Calculated properties

At the r²SCAN level, Ba3AgTe2O9 [P-3m1, No. 164] shows a convex hull distance ΔE_hull of 59 meV atom⁻¹, a cohesive energy per atom of 4.56 eV atom⁻¹, a DOS at the Fermi level of 0.06 per eV per atom, an unrenormalised electronic heat capacity coefficient of 2.1 mJ/(mol K²), a ρ of 6.73 g cm⁻³ and a formation energy E_f calculated with spin–orbit coupling (SOC) of -1.945 eV atom⁻¹.
At the r²SCAN level, K2Ni12As7 [P-6, No. 174] shows a convex hull distance ΔE_hull of 94 meV atom⁻¹, a cohesive energy per atom of 3.96 eV atom⁻¹, a DOS at the Fermi level of 0.61 per eV per atom, an unrenormalised electronic heat capacity coefficient of 30.2 mJ/(mol K²) and a ρ of 7.35 g cm⁻³.
At the r²SCAN level, Fe2AsS3 [Pm] shows a convex hull distance ΔE_hull of 45 meV atom⁻¹, a cohesive energy per atom of 3.92 eV atom⁻¹, a DOS at the Fermi level of 0.07 per eV per atom, an unrenormalised electronic heat capacity coefficient of 1.02 mJ/(mol K²) and a ρ of 5.51 g cm⁻³.
At the r²SCAN level, Li2CrUSe4 [P2/m, No. 10] shows a convex hull distance ΔE_hull of 45 meV atom⁻¹, a cohesive energy per atom of 4.09 eV atom⁻¹, a DOS at the Fermi level of 0.25 per eV per atom, an unrenormalised electronic heat capacity coefficient of 4.80 mJ/(mol K²), a ρ of 5.97 g cm⁻³ and a formation energy E_f calculated with spin–orbit coupling (SOC) of -1.309 eV atom⁻¹.